anatase (titanium dioxide), oxygen–titanium divacancy (Va_O–Va_Ti) / HSE06 / metastable trap level E_t − E_v (-1/-2) 1.04 eV / metastable trap depth E_c − E_t (-1/-2) 2.61 eV
β-silicon nitride, carbon-on-silicon substitution (C_Si) / PBE0 / metastable trap level E_t − E_v (0/-1) 4.70 eV / metastable trap level E_t − E_v (-1/-2) 4.59 eV / metastable trap level E_t − E_v (-2/-3) 5.80 eV
hexagonal lanthana, silicon-vacancy pair (Si_La–Va_La) / HSE06 (remark: the host may rearrange around Si_La–v_La(+1); the host may rearrange around Si_La–v_La(0); Si_La–v_La can rearrange into a lower defect) / metastable trap level E_t − E_v (+1/0) 1.37 eV / metastable trap depth E_c − E_t (+1/0) 3.93 eV
gallium nitride (GaN), carbon-cadmium pair (C_N–Cd_Ga) / HSE06 / metastable trap level E_t − E_v (+3/+2) 0.29 eV / metastable trap depth E_c − E_t (+3/+2) 2.91 eV / metastable trap level E_t − E_v (+2/+1) 1.85 eV / metastable trap depth E_c − E_t (+2/+1) 1.35 eV / metastable trap level E_t − E_v (+1/0) 0.50 eV / metastable trap depth E_c − E_t (+1/0) 2.70 eV
romarchite (tin monoxide), fluorine-gallium pair (F_O–Ga_Sn) / r2SCAN / metastable trap level E_t − E_v (+2/+1) 0.23 eV
θ-aluminum oxide, magnesium-vacancy pair (Mg_Al–Va_Al) / r2SCAN (remark: the host may rearrange around Mg_Al–v_Al(+1); Mg_Al–v_Al can rearrange into a lower defect) / metastable trap level E_t − E_v (+1/0) 0.04 eV
4H-silicon carbide (P6₃mc), oxygen-oxygen pair (Oᵢ–Oᵢ) / HSE06 / metastable trap level E_t − E_v (+1/0) 0.34 eV / metastable trap depth E_c − E_t (+1/0) 2.80 eV / metastable trap level E_t − E_v (-1/-2) 0.80 eV / metastable trap depth E_c − E_t (-1/-2) 2.34 eV
orthorhombic hafnia (HfO₂) (Pca2₁), zirconium-oxygen pair (Zr_Hf–Oᵢ) / HSE06 (remark: the host may rearrange around Zr_Hf–O_i(+2)) / metastable trap level E_t − E_v (+2/+1) 1.01 eV / metastable trap depth E_c − E_t (+2/+1) 5.08 eV